First-principles data

the silver indium sulfide Ag3InS3 [P2_1/c, #14] was studied in r2SCAN, where its energy above the hull (EAH) equals 50 meV/atom, its cohesive energy (E_coh) equals 3.17 eV per atom and its crystal density equals 5.79 g cm⁻³. Within r2SCAN, β-ruthenium tetraphosphide is found to have an energy above the hull (EAH) of 0.0 meV/atom, a cohesive energy (E_coh) of 4.50 eV per atom and a crystal density of 4.79 g cm⁻³. Measurements on it find a density of 4.84 g/cm³ (h (triclinic), 298 K, X-ray density). the sodium silver mercury chloride NaAgHg2Cl6 [C2/c, #15] was studied in r²SCAN+rVV10, where its energy above the hull (EAH) equals 40 meV/atom, its cohesive energy (E_coh) equals 2.40 eV per atom, its crystal density equals 4.78 g cm⁻³ and its energy of formation including the spin-orbit interaction equals -1.026 eV per atom. FePSe [P21/c] was studied in r2SCAN, where its energy above the hull (EAH) equals 124 meV/atom, its cohesive energy (E_coh) equals 3.79 eV per atom and its crystal density equals 6.36 g cm⁻³. Experiment gives it a density of 6.2 g/cm³ (arsenopyrite type, 298 K, X-ray density). the strontium lanthanum gallium selenide Sr2LaGaSe5 [Cmc2_1, #36] was studied in r²SCAN+rVV10, where its energy above the hull (EAH) equals 48 meV/atom, its cohesive energy (E_coh) equals 4.63 eV per atom and its crystal density equals 5.14 g cm⁻³. the thorium tantalum oxide Th2Ta2O9 [C222_1, #20] was studied in r2SCAN, where its energy above the hull (EAH) equals 26 meV/atom, its cohesive energy (E_coh) equals 7.69 eV per atom, its crystal density equals 9.60 g cm⁻³ and its energy of formation including the spin-orbit interaction equals -3.585 eV per atom. Within r²SCAN+U, Na2Mn2FeP3O12 [C2, #5] is found to have an energy above the hull (EAH) of 4 meV/atom and a crystal density of 3.67 g cm⁻³. Pr2Cu2O5 [Pbam] was studied in r²SCAN+U (remark: 4f levels left out), where its energy above the hull (EAH) equals 17 meV/atom, its crystal density equals 7.37 g cm⁻³ and its μ_net without 4f moments equals 0.00 μB per formula unit. Within r²SCAN+rVV10, the cesium lithium cadmium bromide Cs2LiCdBr5 [Cmc2_1, #36] is found to have an energy above the hull (EAH) of 32 meV/atom, a cohesive energy (E_coh) of 2.97 eV per atom and a crystal density of 4.16 g cm⁻³. Within r2SCAN, ScNa3Sb2S6 [C2/m, #12] is found to have an energy above the hull (EAH) of 41 meV/atom, a cohesive energy (E_coh) of 3.68 eV per atom, a crystal density of 3.47 g cm⁻³ and an energy of formation including the spin-orbit interaction of -1.165 eV per atom. Within r²SCAN+U, SrCrCmZrO6 [R3m, #160] is found to have an energy above the hull (EAH) of 117 meV/atom, a crystal density of 7.36 g cm⁻³, a net magnetic moment of 0.00 μB per formula unit and an energy of formation including the spin-orbit interaction of -3.246 eV per atom. Within r²SCAN+rVV10, Sr2MgBiSb [Cmc21] is found to have an energy above the hull (EAH) of 0.0 meV/atom, a cohesive energy (E_coh) of 3.26 eV per atom, a crystal density of 5.14 g cm⁻³ and an energy of formation including the spin-orbit interaction of -1.034 eV per atom. the lanthanum neptunium sulfide La2NpS5 [Pnma, #62] was studied in r2SCAN, where its energy above the hull (EAH) equals 0.0 meV/atom, its cohesive energy (E_coh) equals 5.71 eV per atom, its crystal density equals 5.95 g cm⁻³ and its energy of formation including the spin-orbit interaction equals -2.332 eV per atom. sodium trifluoroberyllate (NaBeF3) [C2/c, #15] was studied in r2SCAN, where its energy above the hull (EAH) equals 0.0 meV/atom, its cohesive energy (E_coh) equals 4.83 eV per atom and its crystal density equals 2.68 g cm⁻³. AlScCaSiO6 [C2, #5] was studied in r2SCAN, where its energy above the hull (EAH) equals 12 meV/atom, its cohesive energy (E_coh) equals 6.59 eV per atom and its crystal density equals 3.35 g cm⁻³. zircon-type dysprosium orthoarsenate was studied in r2SCAN (remark: 4f levels left out), where its energy above the hull (EAH) equals 0.0 meV/atom and its crystal density equals 6.39 g cm⁻³. Within r2SCAN, the gadolinium iron gallium sulfide Gd3FeGaS7 [P6_3, #173] is found to have an energy above the hull (EAH) of 8 meV/atom, a cohesive energy (E_coh) of 5.10 eV per atom and a crystal density of 5.43 g cm⁻³. Within r²SCAN+U, the lanthanum magnesium manganese oxide La2MgMnO6 [R-3, #148] is found to have an energy above the hull (EAH) of 0.0 meV/atom and a crystal density of 6.45 g cm⁻³. Within r²SCAN+rVV10, Cs2SmYS4 [P2/m] (remark: 4f levels left out) is found to have an energy above the hull (EAH) of 5 meV/atom and a crystal density of 4.49 g cm⁻³. copper chromium disulfide (CuCrS2) [R3m, #160] was studied in r2SCAN, where its energy above the hull (EAH) equals 10 meV/atom, its cohesive energy (E_coh) equals 4.09 eV per atom and its crystal density equals 4.57 g cm⁻³. the cesium phosphide Cs3P7 [P4_1, #76] was studied in r²SCAN+rVV10, where its energy above the hull (EAH) equals 0.0 meV/atom, its cohesive energy (E_coh) equals 3.27 eV per atom and its crystal density equals 3.02 g cm⁻³. Rb2CsSbCl6 [R3, #146] was studied in r²SCAN+rVV10, where its energy above the hull (EAH) equals 61 meV/atom, its cohesive energy (E_coh) equals 3.13 eV per atom, its crystal density equals 2.88 g cm⁻³ and its energy of formation including the spin-orbit interaction equals -1.811 eV per atom. Within r²SCAN+rVV10, the silver mercury bromide AgHgBr3 [Cmc2_1, #36] is found to have an energy above the hull (EAH) of 31 meV/atom, a cohesive energy (E_coh) of 2.14 eV per atom, a crystal density of 6.25 g cm⁻³ and an energy of formation including the spin-orbit interaction of -0.465 eV per atom. the lutetium scandium nitride LuSc2N3 [P-3m1, #164] was studied in r2SCAN, where its energy above the hull (EAH) equals 20 meV/atom, its cohesive energy (E_coh) equals 6.58 eV per atom and its crystal density equals 7.07 g cm⁻³. the barium iron zirconium oxide Ba3Fe2ZrO8 [P-3m1, #164] was studied in r²SCAN+U, where its energy above the hull (EAH) equals 62 meV/atom and its crystal density equals 5.50 g cm⁻³. platinic iodide (PtI4) [Pbca, #61] was studied in r²SCAN+rVV10, where its energy above the hull (EAH) equals 0.0 meV/atom, its cohesive energy (E_coh) equals 2.55 eV per atom, its crystal density equals 6.69 g cm⁻³ and its energy of formation including the spin-orbit interaction equals -0.149 eV per atom. In the lab, PtI4 (phase not stated) shows a cohesive energy of 2.22 eV per atom (heats of formation), a density of 6.064 g/cm³ (298 K) and a formation enthalpy of -72.8 kJ/mol (298 K). CuZrI6 [C2] was studied in r²SCAN+U+rVV10, where its energy above the hull (EAH) equals 51 meV/atom, its crystal density equals 4.97 g cm⁻³ and its energy of formation including the spin-orbit interaction equals -0.700 eV per atom. Within r²SCAN+U, the strontium nickel fluoride SrNiF5 [P2_1/c, #14] is found to have an energy above the hull (EAH) of 15 meV/atom and a crystal density of 4.50 g cm⁻³. Within r²SCAN+U, the radium chromium uranium oxide Ra2CrUO6 [Fm-3m, #225] is found to have an energy above the hull (EAH) of 0.0 meV/atom and a crystal density of 9.33 g cm⁻³. Within r²SCAN+U, Ca3Mn2Ge3O12 [I41/a] is found to have an energy above the hull (EAH) of 0.0 meV/atom and a crystal density of 4.53 g cm⁻³. Experimentally, Ca3Mn2Ge3O12 (garnet, Ia-3d) has a density of 4.54 g/cm³ (X-ray density). Within r2SCAN, the lead bismuth oxide Pb2Bi2O7 [Cm, #8] is found to have an energy above the hull (EAH) of 65 meV/atom, a cohesive energy (E_coh) of 3.80 eV per atom, a crystal density of 9.74 g cm⁻³ and an energy of formation including the spin-orbit interaction of -0.935 eV per atom. Within r2SCAN, ZrVP3O12 [R3c, #161] is found to have an energy above the hull (EAH) of 52 meV/atom, a cohesive energy (E_coh) of 5.84 eV per atom and a crystal density of 3.00 g cm⁻³.